Task: estimate the r2SCAN meta-GGA result for hexagonal LaY2Mg6 (No. 191).
Answer: mean Bader charge (La) 0.42 e and mean Bader charge (Y) 0.82 e

Q: What does r2SCAN meta-GGA give for orthorhombic Y3Ni2Al9 (No. 71)?
A: The mean Bader charge (Y) is 1.53 e, the mean Bader charge (Ni) is -2.23 e and the mean Bader charge (Al) is -0.01 e.